Calculated properties

Within r²SCAN, Pd8Au2Ge in No. 12 is found to have a second-order elastic constant C44 of 58.2 GPa, a second-order elastic constant C55 of 31.7 GPa, a second-order elastic constant C66 of 45.4 GPa, a second-order elastic constant C15 of -27.7 GPa, a second-order elastic constant C25 of -10.5 GPa and a second-order elastic constant C35 of 36.1 GPa.
Within r²SCAN+rVV10, Na2ZnHf2Se6 in No. 12 is found to have a Vzz(Na) of -0.24 ×10²¹ V/m², an asymmetry parameter of the electric field gradient at Na of 0.46, a Na quadrupolar coupling magnitude of 0.605 MHz, a Na NQR frequency ν_NQR (highest line) of 0.313 MHz, a Vzz(Zn) of -2.60 ×10²¹ V/m² and an asymmetry parameter of the electric field gradient at Zn of 0.13.
Within HSE12, Sc6Sn2N in Fm-3m is found to have a computed band gap Eg of 0.0 eV.
Sr11(CN2)2N6 in No. 136 was studied in r²SCAN, where its formation energy equals -0.8 eV atom⁻¹.